Simulation summary

formula	space group	case	functional	result
Ba3 Fe2 O7	I4/mmm, No. 139	-	r2SCAN+U	bulk modulus 115 GPa
Mo1 O6 Sr2 Zr1	P2_1/c, No. 14	-	r2SCAN+U	mean Bader charge (Sr) 1.62 e; mean Bader charge (Zr) 2.62 e; mean Bader charge (Mo) 2.36 e; mean Bader charge (O) -1.37 e
InGaN2	I-42d	(101) surface, ending in half a plane of N over In, from the bulk band edges	HSE	surface ionization energy 4.93 eV
Cr1 O5 P1	Cc, No. 9	-	r2SCAN+U	energy above hull 42 meV/atom; density 2.91 g/cm³
Ga2 O6 Sr3	Cmc2_1, No. 36	-	r²SCAN	volume 15.0 Å³ per atom
InCl2I	C2/m	-	MACE-MPA-0+D3(BJ) (machine-learned potential)	volume 37.0 Å³ per atom
Ho2NiSn6	Cmmm	-	r²SCAN	plasma energy 4.6 eV; root mean square Fermi speed 0.79 ×10⁶ m/s; states of both spins at Fermi level 0.31 per eV per atom; electron phonon coupling lambda 0.31; transport electron phonon coupling 0.32; phonon energy below which half of the transport coupling lies 13 meV
Sb1 Se3 Sn1	R3m, No. 160	-	r2SCAN+rVV10	states at the Fermi level 0.57 per eV per atom